Computed values

Compound & Symmetry & Theory & Result \\
\hline
orthorhombic digallium triselenide & Imm2 & r2SCANh & unit cell volume 252.0 Å³; number of atoms in the cell 10; volume per atom 25.20 Å³ \\
NiPdPb$_{3}$ & Pnma & GGA-PBEsol & volume of the unit cell 443.0 Å³; number of formula units Z 4; volume per atom 22.15 Å³ \\
CuTiO2 & R-3m & GGA-PBEsol & cell volume (hexagonal axes, 12 atoms) 131.0 Å³ \\
Co$_{2}$Se & Cmcm & rev-vdW-DF2 & cell volume 182.2 Å³; number of formula units Z 4 \\